DFT-LDA gives rhombohedral cadmium germanium nitride (CdGeN2) (R3m, rhombohedral) a unit-cell volume (hexagonal axes) of 159.5 Å³ and a number of atoms in the cell of 12. r2SCAN meta-GGA gives tetragonal Sc2Ru5ZnSi2 (P4/mbm, tetragonal) a unit-cell volume of 295.2 Å³, a number of atoms in the cell of 20 and a volume per atom of 14.76 Å³. r2SCAN meta-GGA predicts that Cu2HgSiTe4 (Fmm2) has a unit-cell volume (32 atoms) of 896.6 Å³. PET-OMat-S (machine-learned potential) predicts that tetragonal ordered In0.2Al0.8P (I-4, tetragonal) has a unit-cell volume of 436.7 Å³ and a number of atoms in the cell of 20. PET-OMat-S (machine-learned potential) gives TaTe4 (P4/mcc) a unit-cell volume of 299.6 Å³, a number of formula units Z of 2 and a volume per atom of 29.96 Å³. PET-OMat-S (machine-learned potential) predicts that Hg2SeTe (P3m1) has a unit-cell volume of 135.6 Å³ and a number of formula units Z of 1. revTPSS predicts that trigonal B2NP (P3m1, trigonal) has a unit-cell volume (Z = 1) of 35.09 Å³. r2SCAN+rVV10 predicts that triclinic Nb3VAu2 (P1, triclinic) has a unit-cell volume of 100.3 Å³ and a number of formula units Z of 1. HSE06 hybrid DFT predicts that La3ScS (Pm-3m) has a unit-cell volume (Z = 1) of 172.5 Å³ and a volume per atom of 34.49 Å³. r2SCAN+rVV10 predicts that tetragonal CsGe4BSe10 (I-4, tetragonal) has a unit-cell volume of 1115 Å³, a number of formula units Z of 2 and a volume per atom of 34.83 Å³. r2SCAN meta-GGA predicts that rhombohedral Ba2Cd15Zn2 (R-3m, rhombohedral) has a unit-cell volume (hexagonal axes, Z = 3) of 1351 Å³. PET-OMat-S (machine-learned potential) gives monoclinic LaInSe2 (Pm, monoclinic) a unit-cell volume of 107.4 Å³ and a number of formula units Z of 1. HSE06 hybrid DFT predicts that rhombohedral CsSbTe2 (R3m, rhombohedral) has a unit-cell volume (hexagonal axes) of 472.6 Å³ and a number of formula units Z of 3. GGA-PBEsol predicts that trigonal Cu2ZrBi2 (P-3m1, trigonal) has a unit-cell volume of 113.8 Å³ and a number of atoms in the cell of 5. PET-OMat-S (machine-learned potential) gives orthorhombic WRuAl2 (Amm2, orthorhombic) a unit-cell volume (Z = 4) of 236.9 Å³ and a volume per atom of 14.81 Å³. r2SCAN+rVV10 gives C12H14CuN4O4 (Fdd2) a unit-cell volume (Z = 8) of 2626 Å³. rVV10 predicts that NbWMo2Se8 (P-6m2) has a unit-cell volume of 260.6 Å³, a number of atoms in the cell of 12 and a volume per atom of 21.72 Å³. LAK gives tetragonal SrTa2Si2C (P4/mmm, tetragonal) a unit-cell volume of 108.8 Å³ and a number of atoms in the cell of 6. PET-OMAD-S (machine-learned potential) predicts that orthorhombic ordered Sn0.3Ge0.4Si0.3 (Imm2, orthorhombic) has a unit-cell volume of 503.4 Å³ and a number of atoms in the cell of 20. r2SCAN meta-GGA gives tetragonal CaCuSF (P4/nmm, tetragonal) a unit-cell volume of 119.7 Å³ and a number of atoms in the cell of 8. SevenNet-0 (machine-learned potential) predicts that orthorhombic TaNbW2 (Pmmm, orthorhombic) has a unit-cell volume of 68.52 Å³ and a number of formula units Z of 1. r2SCAN+rVV10 predicts that In5P3Te3 (Cm) has a unit-cell volume of 656.7 Å³ and a number of formula units Z of 2. HSE06 hybrid DFT predicts that hexagonal TiCr2TaC2 (P6_3/mmc, hexagonal) (remark: doubtful: the cells may be in different spin or electronic states, so their differences needn't come from the stated change) has a unit-cell volume (12 atoms) of 133.0 Å³. GGA-PBE predicts that orthorhombic IrPSe (Pca2_1, orthorhombic) has a unit-cell volume (Z = 4) of 201.6 Å³ and a volume per atom of 16.80 Å³.